When Ni1 Te2 (110) (Pa-3, No. 205) (NiTe termination above Te and, on the other side, Te termination above NiTe) is calculated with r2SCAN, the surface energy γ̄ (mean of top and bottom surfaces) is 0.40 J m-2 and the mean direction-averaged surface stress (tensile positive) is 0.9 N/m. When Co1 O4 Sr2 (101) (I4/mmm, No. 139) (a half layer of O termination above CoO and, on the other side, a half layer of O termination above Sr) is calculated with r2SCAN, the surface energy γ̄ (mean of top and bottom surfaces) is 1.14 J m-2 and the mean direction-averaged surface stress (tensile positive) is 0.2 N/m. We ran r2SCAN on N10 Si7 Sr1 (011) (Pc, No. 7) (N termination above N and Si2N and, on the other side, N termination above Si) and found that its surface energy γ̄ (mean of top and bottom surfaces) is 2.29 J m-2 and its mean direction-averaged surface stress (tensile positive) is -0.2 N/m. We ran r²SCAN+rVV10 on As3 Ba5 (10-11) (P63/mcm, No. 193) (BaAs termination above Ba and, on the other side, Ba termination above As) and found that its surface energy γ̄ (mean of top and bottom surfaces) is 0.64 J m-2 and its mean direction-averaged surface stress (tensile positive) is 0.0 N/m. We ran r2SCAN on Au1 S2 Ta14 (01-12) (R-3, No. 148) (Ta termination above Ta and S and, on the other side, Ta termination above 2 Ta) and found that its surface energy γ̄ (mean of top and bottom surfaces) is 2.56 J m-2 and its mean direction-averaged surface stress (tensile positive) is 2.6 N/m. We ran r2SCAN on Au1 Cu4 Dy1 (100) (F-43m, No. 216) (a half layer of Cu termination above Au and, on the other side, a half layer of Cu termination above Dy) and found that its surface energy γ̄ (mean of top and bottom surfaces) is 1.59 J m-2 and its mean direction-averaged surface stress (tensile positive) is 1.2 N/m. We ran r²SCAN+rVV10 on the (001) surface of AgMg2InSe4 (Cm) (ending in Se over In and, on the other side, ending in Se over Mg) and found that its surface energy γ̄ (mean of top and bottom surfaces) is 0.58 J m-2 and its mean direction-averaged surface stress (tensile positive) is 0.8 N/m. We ran r2SCAN on B6 Ta1 V4 (010) (Cmmm, No. 65) (V termination above B and B) and found that its surface energy γ̄ (mean of top and bottom surfaces) is 3.84 J m-2 and its mean direction-averaged surface stress (tensile positive) is 1.7 N/m. When Fe2 Ga1 Mn1 (100) (P4/mmm, No. 123) (FeGa termination above FeMn and, on the other side, FeMn termination above FeGa) is calculated with r2SCAN, the surface energy γ̄ (mean of top and bottom surfaces) is 1.98 J m-2 and the mean direction-averaged surface stress (tensile positive) is 1.4 N/m. When Cu1 Mg4 O5 (001) (I4/mmm, No. 139) (CuO termination above MgO and, on the other side, MgO termination above MgO, MgO and MgO) is calculated with r2SCAN, the surface energy γ̄ (mean of top and bottom surfaces) is 1.04 J m-2 and the mean direction-averaged surface stress (tensile positive) is 5.8 N/m. When the (011) surface of AgAlTeS (I212121) (ending in Ag over Te and, on the other side, ending in S over Al) is calculated with r²SCAN+rVV10, the surface energy γ̄ (mean of top and bottom surfaces) is 0.43 J m-2 and the mean direction-averaged surface stress (tensile positive) is 0.2 N/m. We ran r2SCAN on Ag1 In4 Mg5 (100) (P4/mmm, No. 123) (5 Mg termination above AgIn4 and, on the other side, AgIn4 termination above 5 Mg) and found that its surface energy γ̄ (mean of top and bottom surfaces) is 0.76 J m-2 and its mean direction-averaged surface stress (tensile positive) is 0.9 N/m. When Ag2 Si2 Tb1 (101) (I4/mmm, No. 139) (Tb termination above Ag and, on the other side, Ag termination above Si) is calculated with r2SCAN, the surface energy γ̄ (mean of top and bottom surfaces) is 1.44 J m-2 and the mean direction-averaged surface stress (tensile positive) is 0.6 N/m. We ran r2SCAN on Ag1 Mg11 Sr1 (110) (C2/m, No. 12) (SrMg4 termination above Mg and, on the other side, Mg termination above Mg and Mg3Ag) and found that its surface energy γ̄ (mean of top and bottom surfaces) is 0.73 J m-2 and its mean direction-averaged surface stress (tensile positive) is 0.4 N/m. When C4 O1 Ti5 (10-11) (R-3m, No. 166) (Ti termination above C, Ti, Ti, C and C and, on the other side, Ti termination above C, Ti, O and C) is calculated with r2SCAN, the surface energy γ̄ (mean of top and bottom surfaces) is 3.00 J m-2 and the mean direction-averaged surface stress (tensile positive) is 1.0 N/m. We ran r2SCAN on Ge4 Ni3 (100) (C2/m, No. 12) (Ge termination above Ni) and found that its surface energy γ̄ (mean of top and bottom surfaces) is 1.30 J m-2 and its mean direction-averaged surface stress (tensile positive) is 0.0 N/m. We ran r²SCAN+rVV10 on Ag1 As1 In2 Se2 (101) (I-4m2, No. 119) (As termination above In and, on the other side, Ag termination above Se) and found that its surface energy γ̄ (mean of top and bottom surfaces) is 0.62 J m-2 and its mean direction-averaged surface stress (tensile positive) is 0.4 N/m. When Ca2 Fe1 O6 Pt1 (001) (P21/c, No. 14) (Ca2O2 termination above 2 O and, on the other side, 2 O termination above FePt) is calculated with r2SCAN, the surface energy γ̄ (mean of top and bottom surfaces) is 1.26 J m-2 and the mean direction-averaged surface stress (tensile positive) is 2.4 N/m. We ran r2SCAN on B4 Y1 (221) (P4/mbm, No. 127) (2 B termination above Y and, on the other side, Y termination above 4 B) and found that its surface energy γ̄ (mean of top and bottom surfaces) is 2.00 J m-2 and its mean direction-averaged surface stress (tensile positive) is 1.2 N/m. When Al8 Fe4 Y1 (110) (I4/mmm, No. 139) (2 Al termination above 2 Al and 2 Fe and, on the other side, YFe2 termination above 2 Al) is calculated with r2SCAN, the surface energy γ̄ (mean of top and bottom surfaces) is 2.02 J m-2 and the mean direction-averaged surface stress (tensile positive) is 0.7 N/m.